evGW0@PBEsol gives CaTeO4 in P2/c (on the lattice of CaWO4) a calculated electronic band gap of 4.8 eV.

DFT-r2SCAN predicts that V2U2CuKO12 in Pc, no. 7 has a heat of formation of -2.7 eV atom⁻¹.

r²SCAN+U+rVV10 gives YbCoO2H2Cl2 in Pm, no. 6 a 5d-projected local density of states at the Fermi level per eV per ytterbium atom of 0.056, a 4f-projected local density of states at the Fermi level per eV per ytterbium atom of 4.98, a 3d-projected local density of states at the Fermi level per eV per cobalt atom of 1.57, a 2p-projected local density of states at the Fermi level per eV per oxygen atom of 0.023, a 1s-projected local density of states at the Fermi level per eV per hydrogen atom of 0.002 and a 3p-projected local density of states at the Fermi level per eV per chlorine atom of 0.037.

DFT-r2SCAN predicts that BiSbO4 in Pnna has a calculated electronic band gap of 3.2 eV.